First-principles data

ilmenite-type LiAsO3; DFT (r2SCAN); F_vib(50 K) 82 meV per atom; F_vib(100 K) 82 meV per atom; F_vib(200 K) 77 meV per atom; F_vib(298 K) 66 meV per atom; F_vib(600 K) -1 meV per atom; F_vib(1000 K) -142 meV per atom
Mo2Si3C5 (R3m), -1% equibiaxial strain in (0001); DFT (PBEsol); softest optical mode frequency at q = 0 (negative if unstable) 68.46 cm-1
InPS4 (C2/m); r²SCAN+rVV10; bulk elastic modulus 27 GPa
γ′-Co4N, uniaxial strain ε = +2% along [111]; DFT (r2SCAN); softest optical mode frequency at q = 0 (negative if unstable) 129.7 cm-1
MnGaAlSe4 (I-4); r²SCAN+rVV10; pressure coefficient of the highest-frequency mode 5.8 cm-1/GPa; Gruneisen parameter of the highest phonon mode 0.67; lowest mode Grüneisen constant from 50 cm-1 upwards -0.2; B 42 GPa
C4H6O4Zn (P21/c); hybrid DFT (HSE06); calculated Eg 6.92 eV
Mo2Fe3Ni (P63/mmc); r²SCAN+SOC; orbital moment of Mo for a-axis magnetisation -0.003 Bohr magnetons
La2Pt3Sb (Fmmm), Sb-121 Mossbauer data; DFT (r2SCAN); δIS (Sb, rel. to InSb) 1.42 mm/s; nuclear quadrupole coupling constant of antimony 6.28 mm/s; EFG tensor eigenvalue Vzz for Sb -14.3 ×10²¹ V/m²; asymmetry parameter η of the Sb EFG tensor 0.06
K4Nd3TbSe8 (R-3m); r²SCAN+rVV10; electron density-of-states effective mass 0.81 m_0; conduction band effective density of states Nc at room temperature 1.8e+19 cm⁻³; energy separation to the next conduction band 0.03 eV; valence-band hole effective mass 0.73 m_0; density-of-states mass md* for holes 1.4 m_0; hole effective density of states (Nv) at room temperature 4.1e+19 cm⁻³
Ag3Tl2BiO6 (C2/m); hybrid DFT (HSE06); calculated direct gap Eg,dir 2.498 eV
MgRh3Al2 (P4/mmm); DFT (r2SCAN); ρλ along the worst axis 20.9 ×10⁻¹⁶ Ω m²
NiAs-type RhTe (10-11) on orthorhombic Cs2P3 (001); r²SCAN+rVV10; shortest distance across the interface 3.67 Å; interface dipole potential step ΔV 3.30 eV
Pb4S2SeTe (P3m1); hybrid DFT (HSE06); calculated Eg 1.27 eV
Be2AsI (I-42d); r²SCAN+rVV10; volume 20.8 Å^3/atom
BaAg2MgV2O8 (P-3), conduction electrons; HSE06+SOC; absolute Seebeck coefficient S(T = 300 K) at doping level N = 1e+18 cm⁻³ -512 μV/K; absolute Seebeck coefficient S(T = 300 K) at doping level N = 1e+19 cm⁻³ -318 μV/K; absolute Seebeck coefficient S(T = 300 K) at doping level N = 1e+20 cm⁻³ -166 μV/K; absolute Seebeck coefficient S(T = 300 K) at doping level N = 1e+21 cm⁻³ -109 μV/K
Ti3N (R-3c); DFT (r2SCAN); unscreened Drude plasma energy 2.78 eV; minimum unscreened ħω_p over polarizations 2.40 eV; lowest volume plasmon energy Ep 13.73 eV; αs (opaque sample) 45 %; daylight transmittance of a 10 nm film 22 %; width of the hyperbolic frequency range 0.00 eV